Simulation summary

| Formula | Space group | Functional | Hole density-of-states effective mass (HSE06) [m₀] |
|---|---|---|---|
| SrCu2GeSe4 | Ama2 | HSE06 with spin-orbit coupling where it matters, at 300 K | 1.63 |
| CdInSbTe | R3m | HSE06 with spin-orbit coupling where it matters, at 300 K | 0.26 |
| Cd<sub>2</sub>Si<sub>2</sub>AsP<sub>3</sub> | C2 | HSE06 with spin-orbit coupling where it matters, at 300 K | 0.40 |